Calculated properties

Formula & Space group & Theory & Width of the hyperbolic region [eV] & Mean interband ε″ (800–2500 nm) \\
\hline
La$_8$Te$_4$SeS$_3$ & R-3m, no. 166 & r2SCAN+rVV10 & 0.16 & 29 \\
Y$_2$ZnSe & R-3m, no. 166 & DFT-r2SCAN & 0.00 & 19 \\